DFT results

With AMSET without the carriers' screening of phonons (r²SCAN's bands fitted to HSE06's, with spin-orbit coupling), we obtain for CsScSe2 (R-3m) (temperature: 300, bands: hse06, carriers: electrons, doping: 19) an AMSET-calculated electron mobility μe at room temperature of 26 cm²/Vs, a μe (AMSET, 300 K, second-best axis) of 29 cm²/Vs, a POP share of the total electron scattering rate at room temperature (pure crystal) of 99 %, a 1/τ_POP (electrons, pure crystal, 300 K) of 129.6 per ps, an electron drift mobility μ computed using AMSET at a carrier density of 10¹⁹ cm⁻³ and 300 K of 21 cm²/Vs and an electron conductivity σn at room temperature (10¹⁹ electrons/cm³, AMSET) of 34 S/cm.